Calculations on the (010) surface of Ga3AlSeTe5 (Cm) (4.1 Å film) with HISS yield a surface electron affinity χ of 3.62 eV.
Calculations on La2Co2Sn (Cmmm) with DFT (r2SCAN) yield a Co quadrupolar coupling constant C_Q (absolute value) of 34.6 MHz, a highest pure quadrupole resonance frequency of cobalt of 7.40 MHz, an electric field gradient (EFG) V_zz at tin nuclei of 10.3 ×10²¹ V/m² and an asymmetry parameter of the electric field gradient at Sn of 0.35.